First-principles data

Cu₂Sc₂SeSTe₂ (C2)
functional: DFT-HSE06
unit cell volume: 355.1 Å³
number of formula units Z: 2

Mg5AuZn2 (I4/mcm)
functional: DFT-r2SCAN
unit cell volume: 609.3 Å³
number of atoms in the cell: 32

VIrMn (P6₃/mmc)
functional: SevenNet-0 (machine-learned potential)
unit cell volume (6 atoms): 76.55 Å³
volume per atom: 12.76 Å³

Sr₄Pd₄Si₃ (C2/c)
functional: DFT-r2SCAN
unit cell volume (Z = 4): 991.8 Å³